## A15 V3Sb
DFT-PBE results
volume of the conventional unit cell: 120.1 Å³
number of atoms in the cell: 8

## Cs2Pt3In5 [R-3m]
r2SCAN+rVV10 results
conventional cell volume (hexagonal axes): 869.7 Å³
number of atoms in the cell: 30

## NbWS4 [R3m, #160]
r2SCAN+D3(BJ) results
unit cell volume (hexagonal axes): 332.2 Å³
number of formula units Z: 3
volume per atom: 18.45 Å³

## NaLiV4O8 [F-43m]
PET-OMat-S (machine-learned potential) results
unit cell volume: 630.6 Å³
number of formula units Z: 4

## Sr4Ga7Al3Ge13 [P-43n, #218]
DFT-r2SCAN results
conventional cell volume: 1216 Å³
number of atoms in the cell: 54

## ReAu3Cu [C2/c, #15]
MACE-MPA-0 (machine-learned potential) results
cell volume: 325.8 Å³
number of atoms in the cell: 20

## ZrAuF6 [P-1, #2]
r2SCAN+rVV10+SOC results
volume of the unit cell: 118.5 Å³
number of formula units Z: 1
volume per atom: 14.81 Å³

## dhcp Pd
DFT-PBEsol results
volume of the unit cell (4 atoms): 58.42 Å³

## Fe9Ga2Ge3Te8 [P-6m2]
DFT-r2SCAN results
unit-cell volume: 491.0 Å³
number of formula units Z: 1

## δ-TiN
MACE-MPA-0 (machine-learned potential) results
unit cell volume (8 atoms): 76.22 Å³
volume per atom: 9.527 Å³

## Si2H12B2N2 [P21/c, #14]
r2SCAN+rVV10 results
volume of the unit cell (36 atoms): 327.4 Å³

## Ti4Fe4Co3IrIn4 [P-43m]
DFT-r2SCAN results
unit-cell volume: 222.4 Å³
number of formula units Z: 1
volume per atom: 13.90 Å³

## rutile-type MnF2
PET-OMat-S (machine-learned potential) results
volume of the unit cell: 82.84 Å³
number of formula units Z: 2
volume per atom: 13.81 Å³

## HfTaMn2 [P4/mmm, #123]
DFT-PBEsol results
remark: doubtful: it relaxed to a cell whose proportions differ from the given one's by over 8%
unit cell volume: 57.88 Å³
number of atoms in the cell: 4

## LuBiO2I2 [P4mm, #99]
SevenNet-l3i5+D3(BJ) (machine-learned potential) results
unit cell volume (Z = 1): 141.8 Å³
volume per atom: 23.64 Å³

## Tl2HfAs2O6 [R-3m, #166]
DFT-HSE06 results
cell volume V (hexagonal axes): 585.4 Å³
number of atoms in the cell: 33
volume per atom: 17.74 Å³